DFT results

DFT-HSE06 predicts that trigonal ordered Cd0.625Hg0.375S in P3m1 (biaxial ε∥ = -2%, (0001) plane) has a strain normal to the (0001) plane of 1.785 %.
DFT-r2SCAN gives Al3GaC2O2 in Fmm2 (-1.6% uniaxial strain along [010]) a lattice constant a of 6.549 Å, a lattice constant b of 6.521 Å, a lattice constant c of 8.495 Å, a density of 3.784 g/cm³, a mean distance to the nearest neighbour of 1.910 Å and a shortest distance from Ga to its first shell of neighbours of 1.904 Å.
r2SCAN with spin–orbit coupling predicts that monoclinic LaLiS2 in P2_1/c has a valence spin splitting of 0.00 meV, a valence spin splitting coefficient α of 0.00 eV Å, a conduction spin splitting of 0.00 meV and a conduction spin splitting coefficient α of 0.00 eV Å.
r2SCAN+rVV10 gives Pm-3m TaIr3(111) on top of P6_3/mmc BaNiO3(10-10) a shortest distance across of 1.79 Å and an interface dipole of 2.51 eV.
r2SCAN+rVV10 gives triclinic C12H18Cu4I4N4 in P-1 a shear modulus of 9.2 GPa, a Young's modulus of 23.9 GPa, a Poisson ratio of 0.30, a density of 3.33 g/cm³, a hydrostatic bulk modulus of 18.3 GPa and a universal anisotropy index of 2.7.
DFT-r2SCAN gives trigonal magnesium hexafluorogermanate in P-31c a volume of 11.2 Å³ per atom.
DFT-PBEsol predicts that MgYIr2Ga2 in P-3m1 has a density of states within about 0.2 eV of the Fermi level of 0.298 states/eV per atom.
DFT-PBEsol predicts that monoclinic NiCo2Au3O6 in C2/m (remark: not the ground state) has a formation energy of -0.72 eV per atom.
DFT-r2SCAN gives monoclinic Ga5Ag7 in C2/m a volume of 17.0 Å³ per atom.
r2SCAN+rVV10 with HSE06 band edges gives a missing O atom in alpha-zirconium phosphate (Zr(HPO4)2·H2O) (Wyckoff 4e, fractional coordinates (0.26, 0.73, 0.77), defect formation energy minimized over allowed chemical potentials) (remark: further charges may be stable; The perfect crystal gains by a distortion that a defect or a carrier set off in another calculation, so it is probably unstable at 0 K, and these numbers are for the undistorted form) a formation energy with Fermi level at valence band top (charge 0) of 1.67 eV.
DFT-r2SCAN gives tetragonal BiAg4Pd3 in I4/mmm a resistivity times mean free path along worst axis of 16.1 ×10⁻¹⁶ Ω m².
r2SCAN+rVV10 gives H6Si2O in P212121 an energy above hull of 53 meV/atom, a cohesive energy of 3.40 eV/atom and a density of 1.23 g/cm³.
DFT-r2SCAN gives TbMn6Ge6 in P6/mmm a plasma frequency of 2.04 eV, a rms Fermi velocity of 3.16 ×10⁵ m/s, a resistivity times mean free path of 38.9 ×10⁻¹⁶ Ω m², a lowest plasma frequency of 1.24 eV, a highest plasma frequency of 2.34 eV and a resistivity times mean free path along best axis of 30.2 ×10⁻¹⁶ Ω m².
HSEsol gives SnGe3 in R3m a density of states within about 0.2 eV of the Fermi level of 0.018 states/eV per atom.
DFT-r2SCAN predicts that tetragonal PtNi3La2Si4 in P-4m2 has a field gradient Vzz (La) of 3.03 ×10²¹ V/m², a field gradient's asymmetry (La) of 0.57, a quadrupole coupling size (La) of 15.1 MHz and a highest NQR line (La) of 3.13 MHz.
r2SCAN with spin–orbit coupling gives electron transport in orthorhombic CuBiSF2 in Cmcm a Seebeck coefficient at 900 K (doping 1e+18 per cm³) of -600 μV/K, a Seebeck coefficient at 900 K (doping 1e+19 per cm³) of -403 μV/K, a Seebeck coefficient at 900 K (doping 1e+20 per cm³) of -220 μV/K and a Seebeck coefficient at 900 K (doping 1e+21 per cm³) of -103 μV/K.